Computed values

K2LiRh3F12 (R-3m) by DFT-r2SCAN -> mean atomic volume 14.8 Å³/atom
ordered Zr2.5Ti2.5Ge3 (Amm2) by DFT-r2SCAN -> mean atomic volume 17.8 Å³/atom